We ran r2SCAN+rVV10 on I4/mcm CuAl2(110) on R-3m Sb2Te3(0001) and found that its minimum distance across the interface d_min is 2.78 Å and its interfacial dipole energy is 0.13 eV.
As measured, Pb2MnTeO6 (Fm-3m) has a density of 8.643 g/cm³ (cubic, single crystal, X-ray density). We ran r2SCAN+U on Pb2MnTeO6 (Fm-3m) and found that its calculated density is 8.66 g/cc.
When ScZrCu2Sn2 (P3m1) is calculated with r2SCAN, the unscreened free-carrier plasma energy ħω_p is 2.62 eV, the lowest plasmon excitation energy is 14.56 eV, the solar absorptance of an opaque sample is 50 %, the fraction of daylight transmitted by a 10-nm-thick film is 24 %, the spectral width of the hyperbolic regime is 0.00 eV and the absorptive part ε_2 of the interband dielectric function averaged from 800 to 2500 nm is 19.
When Sr2TeCl2 (P-3m1) is calculated with HSE06, the calculated minimum vertical gap between the valence and conduction bands is 4.19 eV.